[PBEsol] Al4NP3 (P3m1): volume of the conventional unit cell = 142.0 Å³, number of formula units Z = 1, volume per atom = 17.74 Å³
[PBE] B2MoSnTi5 (Pm): volume of the conventional unit cell (Z = 1) = 132.7 Å³
[PET-OMat-S (machine-learned potential)] AlAs2B3N2 (R3m): volume of the conventional unit cell (hexagonal axes, 24 atoms) = 271.6 Å³
[PBEsol] ordered Sc0.25Ga0.5Al0.25N (I-4): volume of the conventional unit cell (16 atoms) = 189.1 Å³, volume per atom = 11.82 Å³
[r²SCAN] K4Se4Th (C2/m): volume of the conventional unit cell (Z = 2) = 670.7 Å³
[r²SCAN] C2HgTi3 (P6_3/mmc): volume of the conventional unit cell (Z = 2) = 158.3 Å³, volume per atom = 13.19 Å³
[r2SCAN+rVV10] YScSb (P4/nmm): volume of the conventional unit cell = 152.6 Å³, number of formula units Z = 2
[PBEsol] BCuTi (Cmcm): volume of the conventional unit cell = 127.4 Å³, number of formula units Z = 4
[PBE] CaP2Ta (P6_3/mmc): volume of the conventional unit cell (8 atoms) = 154.7 Å³, volume per atom = 19.34 Å³
[r²SCAN] CsH3Zn (P6_3/mmc): volume of the conventional unit cell (10 atoms) = 193.9 Å³
[MACE-MPA-0 (machine-learned potential)] Ba2Au2SnAs (P-6m2): volume of the conventional unit cell (6 atoms) = 182.8 Å³
[rVV10] TaSnTe4 (P2/m): volume of the conventional unit cell = 191.5 Å³, number of formula units Z = 1
[PBEsol] CaNiH3 (Pm-3m): volume of the conventional unit cell = 42.15 Å³, number of atoms in the cell = 5
[r²SCAN] Ca6SeTe5 (C2/m): volume of the conventional unit cell = 756.5 Å³, number of atoms in the cell = 24
[SCAN] cubic potassium metaniobate: volume of the conventional unit cell (Z = 1) = 65.12 Å³
[HSE06] CsLuS2 (P63/mmc): volume of the conventional unit cell = 223.7 Å³, number of formula units Z = 2
[PBEsol] Li2Se2Sr (C2/c): volume of the conventional unit cell = 480.1 Å³, number of formula units Z = 4
[r2SCAN+rVV10] F2N5PS3 (R3m): volume of the conventional unit cell (hexagonal axes) = 1534 Å³, number of formula units Z = 9
[r2SCAN+U] MoNa3O4 (Pmn2_1): volume of the conventional unit cell = 247.4 Å³, number of atoms in the cell = 16
[r²SCAN] CdInLiMg (I4/mmm): volume of the conventional unit cell (16 atoms) = 329.8 Å³, volume per atom = 20.61 Å³
[MACE-MPA-0+D3(BJ) (machine-learned potential)] ZnGeN2 (zinc germanium dinitride) (R3m): volume of the conventional unit cell (hexagonal axes) = 142.1 Å³, number of atoms in the cell = 12
[PBEsol] Hf24MnSi15 (Imm2): volume of the conventional unit cell (80 atoms) = 1407 Å³
[PBEsol] ordered Ti2CoAl2.5Ga0.5 (I4/mmm): volume of the conventional unit cell (24 atoms) = 339.3 Å³
[PBEsol] Al2O6SnSr (R32): volume of the conventional unit cell (hexagonal axes, 30 atoms) = 313.5 Å³
[r²SCAN] FeGe (C2/m): volume of the conventional unit cell (Z = 8) = 226.9 Å³
[HISS] AlPt4Ta (F-43m): volume of the conventional unit cell = 386.7 Å³, number of atoms in the cell = 24
[SevenNet-l3i5 (machine-learned potential)] FeMn2O3 (P-3m1): volume of the conventional unit cell = 68.16 Å³, number of formula units Z = 1, volume per atom = 11.36 Å³
[PET-OMat-S (machine-learned potential)] Ag3CuNi (Cm): volume of the conventional unit cell (Z = 2) = 151.5 Å³
[PBE+U] Al2Cr2HgO7 (C2/c): volume of the conventional unit cell = 668.2 Å³, number of atoms in the cell = 48
[r²SCAN] C9Si7 (P3m1): volume of the conventional unit cell (16 atoms) = 164.0 Å³
[r²SCAN] Pt2MnAl (I4/mmm): volume of the conventional unit cell = 116.1 Å³, number of atoms in the cell = 8
[r²SCAN] CuO4Pt (I4_1md) (remark: doubtful): volume of the conventional unit cell (Z = 4) = 246.0 Å³, volume per atom = 10.25 Å³